Q: What does r²SCAN+rVV10 give for trigonal AsTeBr (P3m1, #156)?
A: The E<sub>hull</sub> is 0.0 meV atom⁻¹, the cohesive energy of the solid is 2.60 eV per atom, the crystal density is 5.45 g/cm^3 and the ΔE<sub>f</sub> with SOC is -0.247 eV per atom.

Q: What does r²SCAN+rVV10 give for rhombohedral Ba<sub>3</sub>YScS<sub>6</sub> (R-3c, #167)?
A: The E<sub>hull</sub> is 0.0 meV atom⁻¹, the cohesive energy of the solid is 5.54 eV per atom and the crystal density is 4.23 g/cm^3.